DFT results

| Formula | Symmetry | System | Theory | Result |
|---|---|---|---|---|
| rhombohedral YCl3 | R-3c, No. 167 | gap: G0W0 | the Bethe-Salpeter equation (on r2SCAN's bands) | binding energy of the lowest singlet exciton by the Bethe-Salpeter equation 1.393 eV; height of the first bright exciton above the lowest singlet 107 meV; separation of the lowest singlet from the first that isn't dark 107 meV; total oscillator strength of the first bright exciton 1.13 per nm³; best-polarised oscillator strength of the first bright exciton 3.4 per nm³; height of the lowest singlet exciton above the lowest triplet 203.5 meV |
| K2MgNb4O8 | R-3m | gap: G0W0 | the Bethe-Salpeter equation (on r2SCAN's bands) | binding energy of the lowest singlet exciton by the Bethe-Salpeter equation 0.192 eV; total oscillator strength of the first bright exciton 1.48 per nm³; best-polarised oscillator strength of the first bright exciton 2.2 per nm³ |